DFT results

Task: estimate the DFT-r2SCAN result for Ag1 F6 K2 Rb3 [C2/m].
Answer: unit cell volume 470.6 Å³, number of atoms in the cell 24 and volume per atom 19.61 Å³